Calculated properties

AgAu2O4 (I41/a)
functional: r2SCAN
mean phonon frequency (Ag): 128 cm-1
mean phonon frequency (Au): 160 cm-1
mean phonon frequency (O): 457 cm-1

Cu2BS3 (Cmc21)
functional: r2SCAN
interband ε2 (3 eV): 0.06
interband ε2 (5 eV): 7.1

MgZrPtAg (F-43m)
functional: r2SCAN
plasma frequency: 4.62 eV
rms Fermi velocity: 4.87 ×10⁵ m/s
resistivity times mean free path: 11.5 ×10⁻¹⁶ Ω m²

CaZn2F6 (C2/m)
functional: r2SCAN
bulk over shear modulus: 2.72
longitudinal sound speed: 5.11 km/s
transverse sound speed: 2.54 km/s
mean sound speed: 2.85 km/s
Debye temperature: 356 K
minimum lattice thermal conductivity: 1.0 W/(m K)

LaAgIn (P-62m)
functional: r2SCAN
interband ε2 (0.5 eV): 46
interband ε2 (0.75 eV): 40
interband ε2 (1 eV): 40
interband ε2 (1.25 eV): 37
interband ε2 (1.5 eV): 24
interband ε2 (2 eV): 24

C13H11Cl2NO2S (P-1)
functional: r²SCAN+rVV10
electron density of states mass: 2.6 m_e
effective density of conduction states at 300 K: 1e+20 per cm³
distance to the next conduction band: 0.14 eV
hole mass: 11 m_e
hole density of states mass: 8.2 m_e
effective density of valence states at 300 K: 5.9e+20 per cm³

Ag2PuBr8 (C2/m)
functional: r²SCAN+rVV10
energy above hull: 59 meV/atom
cohesive energy: 2.82 eV/atom
density: 4.99 g/cm³
formation energy with spin-orbit coupling: -0.838 eV/atom

trigonal Na4Ti5O12
functional: r2SCAN
bulk modulus: 147 GPa

Hf2RhIn (P4/mmm)
functional: r2SCAN
magnetic moment: 0.00 μB per atom

Na2PbO2 (Pbcn)
functional: r2SCAN
volume: 17.2 Å³ per atom

Cd_Al or Cd_Ga at the Al0.25Ga0.75As/GaAs(001) interface, sheet concentration of 1.56×10¹⁴ atoms/cm²
functional: HSE06
segregation energy (from the interior of GaAs): 0.01 eV
segregation energy (from the interior of Al0.25Ga0.75As): -0.02 eV
partition energy (inside Al0.25Ga0.75As less inside GaAs): 0.03 eV

CoRu2Al3 (P4/mmm), 99Ru Mössbauer spectrum
functional: r2SCAN
isomer shift against Ru metal (Ru): -0.37 mm/s
quadrupole coupling (Ru): -0.06 mm/s
field gradient Vzz (Ru): -0.72 ×10²¹ V/m²
field gradient's asymmetry (Ru): 0.70

Li2CdSnSe4 (I-42m)
functional: r²SCAN+rVV10
formation energy: -0.91 eV per atom

half-Heusler TiNiGe
functional: r2SCAN
remark: signs depend on the cell's orientation
piezoelectric stress coefficient (e14): -0.12 C/m²

NaNi2CoF8 (Cmmm)
functional: r²SCAN+U
electron density of states mass: 5.3 m_e
effective density of conduction states at 300 K: 3e+20 per cm³
distance to the next conduction band of its spin: 0.23 eV
hole mass: 22 m_e
hole density of states mass: 15 m_e
effective density of valence states at 300 K: 1.5e+21 per cm³

quartz-type BAsO4
functional: r2SCAN
remark: signs depend on the cell's orientation
piezoelectric strain coefficient (d11): 1.9 pC/N
piezoelectric strain coefficient (d14): 1.3 pC/N

W3Cr2 (P4/mmm)
functional: r2SCAN
volume: 14.1 Å³ per atom

Na4P2S6 (C2/m)
functional: r2SCAN
electron Frohlich coupling: 2.02
electron polaron binding: 68 meV
electron polaron mass: 0.98 m_e
hole Frohlich coupling: 3.61
hole polaron binding: 125 meV
mean longitudinal polar phonon: 33 meV

spinel ZnGa2O4, (111) face, terminated by half a plane of Ga over Zn
functional: r2SCAN
theoretical gap at face: 0.34 eV

Y3FeNi8 (R-3m)
functional: r2SCAN
bulk modulus: 139 GPa

La6Ni6P17 (I-43m)
functional: r2SCAN
unscreened plasma energy of free electrons: 1.60 eV
lowest plasmon: 16.07 eV
sunlight absorbed by an opaque piece: 56 %
daylight through a 10 nm film: 21 %
mean interband ε2 from 800 to 2500 nm: 9.8

BiInO3 (Pna21)
functional: r²SCAN shifted to the HSE06 gap + spin-orbit coupling
refractive index at 589 nm (along a): 2.43
refractive index at 589 nm (along b): 2.46
refractive index at 589 nm (along c): 2.36

Sc5GeSe5 (C2/m), neutral vacancy on the Se sublattice (VSe), Se-rich
functional: r2SCAN
formation energy: 4.34 eV

Zr6RuCu5 (Cmmm)
functional: r2SCAN
states at the Fermi level: 0.84 per eV per atom